{"compound": "LaGaI", "space_group": "P-3m1", "method": "r2SCAN+rVV10", "unit cell volume (6 atoms) [Å³]": 193.5}
{"compound": "CaCuNiP2", "space_group": "I-4m2", "method": "BLYP", "unit cell volume (10 atoms) [Å³]": 158.6}
{"compound": "In2SbGaAlAs5", "space_group": "Cm", "method": "r2SCAN", "cell volume [Å³]": 535.8, "number of formula units Z": 2}
{"compound": "Y3Zn2In3", "space_group": "#189", "method": "PBEsol", "volume of the unit cell (8 atoms) [Å³]": 184.8}
{"compound": "CaCu3B", "space_group": "#99", "method": "HSE06", "cell volume V [Å³]": 71.47, "number of atoms in the cell": 5}
{"compound": "Mg2CdSb2", "space_group": "#156", "method": "r2SCAN+rVV10", "volume of the conventional unit cell [Å³]": 130.3, "number of formula units Z": 1, "volume per atom [Å³]": 26.07}
{"compound": "MoReIrGe", "space_group": "#216", "method": "PET-OMat-S (machine-learned potential)", "cell volume (Z = 4) [Å³]": 242.8}
{"compound": "In2GaP2Sb", "space_group": "#44", "method": "PET-OMat-S (machine-learned potential)", "unit-cell volume (Z = 2) [Å³]": 328.9, "volume per atom [Å³]": 27.41}
{"compound": "Mg3Zn15Ge2F40", "space_group": "#1", "method": "HSE06", "unit-cell volume (60 atoms) [Å³]": 721.8}
{"compound": "SbO2F", "space_group": "#14", "method": "HSE06", "unit cell volume [Å³]": 214.6, "number of atoms in the cell": 16, "volume per atom [Å³]": 13.41}
{"compound": "In2PdNi", "space_group": "#123", "method": "PET-OMat-S (machine-learned potential)", "unit cell volume (4 atoms) [Å³]": 67.80, "volume per atom [Å³]": 16.95}
{"compound": "rutile-type nickel difluoride", "method": "PBEsol", "remark": "doubtful", "cell volume V (Z = 2) [Å³]": 63.76}
{"compound": "Mn3V2O8 (manganese(II) orthovanadate)", "space_group": "#12", "method": "r2SCAN", "unit cell volume (Z = 2) [Å³]": 274.8, "volume per atom [Å³]": 10.57}
{"compound": "Zr2I3Cl3", "space_group": "#38", "method": "r2SCAN+rVV10", "unit-cell volume [Å³]": 540.2, "number of formula units Z": 2}
{"compound": "BaCaF2", "space_group": "#166", "method": "HSE06", "conventional cell volume (hexagonal axes, 12 atoms) [Å³]": 319.3}
{"compound": "Ru", "space_group": "Fm-3m", "method": "PBE", "unit-cell volume [Å³]": 55.30, "number of atoms in the cell": 4}
{"compound": "HfSc3Ta4Ga4", "space_group": "#107", "method": "PET-OMat-S (machine-learned potential)", "cell volume V [Å³]": 466.8, "number of atoms in the cell": 24}
{"compound": "ZrTe7Se8O32", "space_group": "P1", "method": "r2SCANh", "conventional cell volume [Å³]": 740.6, "number of formula units Z": 1}
{"compound": "GeNi3Si2", "space_group": "P4mm", "method": "HSE06", "unit cell volume [Å³]": 75.12, "number of atoms in the cell": 6}
{"compound": "SnBiSbTe4", "space_group": "#119", "method": "LDA", "cell volume [Å³]": 464.8, "number of formula units Z": 2}
{"compound": "Pb3HfTi2O9", "space_group": "#25", "method": "PBE", "volume of the unit cell (Z = 1) [Å³]": 208.4}
{"compound": "Mg2NbN3", "space_group": "#2", "method": "r2SCAN", "unit cell volume [Å³]": 125.6, "number of formula units Z": 2}
{"compound": "LiVO3 (lithium metavanadate)", "space_group": "#161", "method": "r2SCAN", "cell volume V (hexagonal axes, Z = 6) [Å³]": 282.9}
{"compound": "Ti2PtAuBN", "space_group": "#164", "method": "r2SCAN", "volume of the unit cell [Å³]": 146.6, "number of formula units Z": 2}
{"compound": "Ba2InO2N", "space_group": "#36", "method": "r2SCAN+rVV10", "unit cell volume [Å³]": 516.2, "number of formula units Z": 4}
{"compound": "Cu2In2STe2Se", "space_group": "#1", "method": "LDA", "cell volume V [Å³]": 200.3, "number of formula units Z": 1}
{"compound": "RbNaZnO2", "space_group": "#15", "method": "PBEsol+D3(BJ)", "unit cell volume [Å³]": 303.7, "number of formula units Z": 4, "volume per atom [Å³]": 15.18}
{"compound": "WC-type MoN", "space_group": "P-6m2", "method": "PET-OMat-S (machine-learned potential)", "conventional cell volume [Å³]": 20.34, "number of atoms in the cell": 2}
{"compound": "CsCl-type IrAl", "method": "MACE-MPA-0 (machine-learned potential)", "unit cell volume [Å³]": 27.26, "number of atoms in the cell": 2, "volume per atom [Å³]": 13.63}
{"compound": "CdHgZnS3", "space_group": "#156", "method": "r2SCAN", "unit-cell volume [Å³]": 141.3, "number of formula units Z": 1}
{"compound": "Li3Ti5Ir3Pt2Sn5", "space_group": "#119", "method": "r2SCAN+rVV10", "unit cell volume (36 atoms) [Å³]": 603.0, "volume per atom [Å³]": 16.75}
{"compound": "LaCo2Ga5", "space_group": "#71", "method": "PET-OMat-S (machine-learned potential)", "volume of the conventional unit cell (Z = 2) [Å³]": 276.5}